According to r2SCAN+rVV10, FeMnCuTe<sub>3</sub> (space group P2<sub>1</sub>/m, No. 11) has a d(log moment)/d(log volume) of 0.25 and a bulk modulus under hydrostatic loading of 23.5 GPa.
According to r2SCAN+rVV10, ZnEuCsSe<sub>3</sub> (space group Cmcm, No. 63) has a d(log moment)/d(log volume) of 0.07 and a bulk modulus under hydrostatic loading of 24.0 GPa.